Computed values

formula; symmetry; functional; electron-phonon coupling λ, with spin-orbit coupling
Ta2Te2Se; P21/m, #11; linear response in PBEsol, with spin-orbit coupling; 0.48